DFT results

DFT (PBEsol) gives ZnCdMg2O4 in P4/mmm, No. 123 a unit cell volume of 84.88 Å³, a number of atoms in the cell of 8 and a volume per atom of 10.61 Å³. MS0 predicts that FePTe in P21/c has a conventional cell volume of 196.6 Å³ and a number of formula units Z of 4.